At the r2SCAN shifted to the HSE06 gap level, orthorhombic In2SnO5 (space group Pnma, orthorhombic) shows a theoretical onset energy in excess of the band gap Eg of 0.52 eV, a photon energy at which the direct absorption coefficient reaches 10 μm⁻¹ of 3.91 eV, a direct contribution to the absorption coefficient at 589 nm of 0.00 per μm and an ideal solar cell efficiency for a 0.5 μm thick absorber with direct absorption only of 3.5 %.